Computed values

Crystal, Space group, Method, Result
hexagonal Hf₄GePN₂, P6̄m2, r2SCAN meta-GGA, unscreened Drude plasma energy 4.64 eV; lowest principal unscreened plasma frequency 3.16 eV; lowest-energy plasmon 19.72 eV; −ε′/ε″ (633 nm) 0.04; total solar absorptance of an opaque surface 40 %; T_vis of a 10 nm film 22 %
orthorhombic Mg-Au compound Mg₆Au₅, Immm, r2SCAN meta-GGA, unscreened Drude plasma energy 6.33 eV; lowest principal unscreened plasma frequency 5.90 eV; lowest-energy plasmon 8.21 eV; −ε′/ε″ (633 nm) 1.5; total solar absorptance of an opaque surface 18 %; T_vis of a 10 nm film 25 %
rhombohedral Ba-Sr-Pd compound Ba₃SrPd₈, R3m, r2SCAN meta-GGA, unscreened Drude plasma energy 2.15 eV; lowest-energy plasmon 8.06 eV; total solar absorptance of an opaque surface 50 %; T_vis of a 10 nm film 23 %; hyperbolic bandwidth 0.00 eV; mean imaginary dielectric constant ε₂ due to interband transitions at wavelengths of 800 to 2500 nm 19
orthorhombic Hf₃B₃C, Cmcm, r2SCAN meta-GGA, unscreened Drude plasma energy 3.43 eV; lowest principal unscreened plasma frequency 2.30 eV; lowest-energy plasmon 21.46 eV; total solar absorptance of an opaque surface 50 %; T_vis of a 10 nm film 25 %; hyperbolic bandwidth 0.00 eV
tetragonal Nd-Cu-Ga compound NdCuGa₃, I4mm, r2SCAN meta-GGA, unscreened Drude plasma energy 4.92 eV; lowest principal unscreened plasma frequency 4.21 eV; lowest-energy plasmon 13.88 eV; total solar absorptance of an opaque surface 38 %; T_vis of a 10 nm film 17 %; hyperbolic bandwidth 0.00 eV
orthorhombic Mo-Ni-Pt compound MoNiPt, Imm2, r2SCAN meta-GGA, unscreened Drude plasma energy 5.33 eV; lowest principal unscreened plasma frequency 3.83 eV; lowest-energy plasmon 12.66 eV; total solar absorptance of an opaque surface 35 %; T_vis of a 10 nm film 11 %; hyperbolic bandwidth 0.00 eV
BaPd3Sn2, P6/mmm, r2SCAN meta-GGA, unscreened Drude plasma energy 4.57 eV; lowest principal unscreened plasma frequency 3.41 eV; lowest-energy plasmon 10.75 eV; −ε′/ε″ (633 nm) 0.37; total solar absorptance of an opaque surface 46 %
Ca5Bi3O, I4/mcm, r²SCAN+rVV10, unscreened Drude plasma energy 2.24 eV; lowest principal unscreened plasma frequency 0.30 eV; lowest-energy plasmon 0.86 eV; above-plasmon transparency window width 0.00 eV; total solar absorptance of an opaque surface 66 %; T_vis of a 10 nm film 54 %